Simulation summary

When FeGe2 (C2/m) is calculated with DFT-PBEsol (remark: without LO-TO splitting), the highest optical phonon frequency at Γ is 347 cm⁻¹.
We ran DFT-r2SCAN on Ca3PbF8 (Pm-3m) (-0.8% biaxial strain in the (001) plane) (remark: without LO-TO splitting) and found that its highest optical phonon frequency at Γ is 402 cm⁻¹.
We ran DFT-r2SCAN on Cd3ZnO4 (P-43m) (+0.5% biaxial strain in the (110) plane) (remark: without LO-TO splitting) and found that its highest optical phonon frequency at Γ is 504 cm⁻¹.
We ran PET-OMat-S (machine-learned potential) on AuCu5 (P-62m, hexagonal) (remark: without LO-TO splitting) and found that its highest optical phonon frequency at Γ is 220 cm⁻¹.
When Ba2LiAuAs2 (P-6m2) is calculated with DFT-HSE06 (remark: without LO-TO splitting), the highest optical phonon frequency at Γ is 343 cm⁻¹.
When unstrained CdSe (zincblende, F-43m) is measured, the zone-centre TO phonon is 169 cm⁻¹ (300 K). When zinc-blende CdSe (F-43m) (+3% uniaxial strain along [110], other dimensions held) is calculated with DFT-HSE06 (remark: without LO-TO splitting), the highest optical phonon frequency at Γ is 155 cm⁻¹.
We ran DFT (LDA) on half-Heusler TiRhSb (remark: without LO-TO splitting) and found that its highest optical phonon frequency at Γ is 239 cm⁻¹.
When Rb2PoCl6 (I4/m, tetragonal) is calculated with DFT-HSE06 (remark: without LO-TO splitting), the highest optical phonon frequency at Γ is 289 cm⁻¹.